DFT results

With PBEsol, we obtain for Sc2Hf5O13 (space group P1) (compare: mixture) a volume in PBEsol of 11.17 Å³ per atom and a formation energy in PBEsol of -3.556 eV per atom.
Calculations on Y2Th2GeTe5 (space group P2/m) with r2SCAN+rVV10 yield a density of 6.49 g/cm³, an energy above competing phases of 110 meV/atom and a cohesive energy of 5.16 eV/atom.
Calculations on MgCu2-type SrAl2 (space group Fd-3m) with PBEsol yield a Poisson's ratio (Hill average) of 0.193, a longitudinal speed of sound in a polycrystal of 5.545 km/s, a transverse speed of sound in a polycrystal of 3.419 km/s and an elastic Debye temperature of 394.9 K.
With r2SCAN, we obtain for Bi2O2(BO3) (space group Cmc2_1) a volume of 12.8 Å³ per atom.
Calculations on Y2RhPtGa2 (space group Pmn2_1) with PBE yield a volume of 19.5 Å³ per atom.
With HSEsol, we obtain for ordered Si0.5Ge0.375Sn0.125 (space group Pm) (ε_biax = +1.5% in the (100) plane) (remark: doubtful: the step to a band edge, which was taken from another method's bands, may not hold here) a computed band gap of 0.00 eV.
With r2SCAN, we obtain for CsTl2CuF5 (space group P4/mbm) a density of 6.74 g/cm³, an energy above competing phases of 28 meV/atom and a cohesive energy of 3.58 eV/atom.
Calculations on Nb3Sb7 (space group Im-3m) with r2SCAN yield a net moment of 0.00 μB per atom.
Calculations on CsNaPd4As4 (space group C2/m) with r2SCAN yield a density of 6.35 g/cm³, an energy above competing phases of 16 meV/atom, a cohesive energy of 3.47 eV/atom and a states at Fermi level of 0.31 per eV per atom.
Calculations on ZrTi5Be2N2 (space group Amm2) with r2SCAN yield a bulk modulus of 157 GPa.
With r2SCAN, we obtain for RbMnS2 (space group C2/c) a volume of 28.6 Å³ per atom.
Calculations on Cs3CoS3 (space group Cmcm) (element: Co) with PBEsol+U+V yield a mean U by linear response of 5.99 eV, a mean V to the ligands by linear response of 0.64 eV and a d share of the valence-band top by PBEsol+U+V of 5 %.
Calculations on InAuPdCu (space group P3m1) with PBEsol yield a resistivity times mean free path, ρλ (in the basal plane) of 10.95 10⁻¹⁶ Ω m² and a resistivity times mean free path, ρλ (along c) of 11.94 10⁻¹⁶ Ω m².
With r2SCAN, we obtain for TaSiC2 (space group R3m) a volume of 12.3 Å³ per atom.
With r2SCAN+U, we obtain for Mn2ScWO6 (space group P1) an energy of formation of -2.54 eV per atom.
With r2SCAN+rVV10, we obtain for Na2Be2GeSe (space group Pmm2) a volume of 19.5 Å³ per atom.
With r2SCAN+rVV10, we obtain for Rb2Pd3S4 (space group Fddd) a density of 4.75 g/cm³, an energy above competing phases of -48 meV/atom and a cohesive energy of 3.89 eV/atom.
With r2SCAN, we obtain for Ba2Mn3CoAs4 (space group Ibam) a volume of 22.7 Å³ per atom.
With r2SCAN, we obtain for SrW2P2 (space group I4/mmm) a density of 8.66 g/cm³, an energy above competing phases of 135 meV/atom, a cohesive energy of 5.44 eV/atom and a states at Fermi level of 0.44 per eV per atom.
With r2SCAN with the coupling to phonons, we obtain for Ti5N4H (space group R-3m) a Sommerfeld coefficient γ in r2SCAN of 25.33 mJ/(mol K²).
Calculations on zinc-blende AlP (ε_biax = +1.6% in the (110) plane) with LDA yield a volume of 20.5 Å³ per atom.
With PBE+D3(BJ), we obtain for a free-standing 2D crystal of MoReSe4 (space group Pmma) (number of layers: 2) a cleavage energy of 0.62 J/m².
With WC, we obtain for KAsS2 (space group R-3m) (remark: doubtful) a hole mass (harmonic mean over directions) of 1.023 m_e.
With PBE+D3(BJ), we obtain for a free-standing 2D crystal of VS2 (space group P-3m1) (number of layers: 2) a cleavage energy of 0.65 J/m².
Calculations on Mg4Ir7Sb6 (space group Im-3m) with a learned potential, quasi-harmonic to first order, on a structure that the potential relaxed and DFT didn't yield a thermal expansion along c at 300 K by a learned potential of 9.5 10⁻⁶/K.
With r2SCAN, we obtain for ordered Cs0.5Rb0.5F (space group Fm-3m) a net moment of 0.00 μB per atom.
Calculations on strained GaAs:Ge with N_Ge = 1×10¹³ cm⁻³ and ε = +0.3% with effective-mass theory with HSE06 parameters and dopant level, in ionisation statistics yield a freeze-out temperature of 36.9 K.
Calculations on demicheleite-(Cl) (BiSCl) (space group Pnma) with an optimally tuned hybrid with spin-orbit coupling yield a computed band gap of 2.10 eV. Experimentally, it has a band gap of 1.89 eV (SbSI type).
With PBEsol, we obtain for HgZnSSe (space group R3m) (ε_biax = +3% in the (0001) plane) an energy relative to the unstrained cell of 13.00 meV/atom and a mean in-plane stress, positive in tension of 3.018 GPa.
With r2SCAN+U, we obtain for Li3V5O8 (space group P1) a density of 4.64 g/cm³ and an energy above competing phases of -3 meV/atom.
With MACE-MPA-0 (machine-learned potential), we obtain for Ti2CGe MAX phase (at 12 GPa) a volume of 12.5 Å³ per atom.
Calculations on wurtzite ZnO with PW91 yield a hole mass (harmonic mean over directions) of 0.464 m_e. As measured, it has a hole mass of 0.59 m_e (overall value).